Formula; Space group; Method; Energy separation ΔE to the next valence band [eV]
C18H36Cl4N8O6Pt; P-1; r2SCAN+rVV10; 0.01